crystal  space group  theory  result
NbNBr  Pmn21  rev-vdW-DF2  unit cell volume (6 atoms) 128.0 Å³
monoclinic YCuTe2  P2/m, No. 10  r2SCAN+rVV10  unit cell volume (Z = 2) 220.6 Å³
tetragonal LaNiPdSbAs  P4/nmm, No. 129  r²SCAN  unit cell volume 198.0 Å³; number of formula units Z 2
tetragonal MgZn3Se4  I-42m, No. 121  HSE06  unit cell volume 383.0 Å³; number of formula units Z 2; volume per atom 23.94 Å³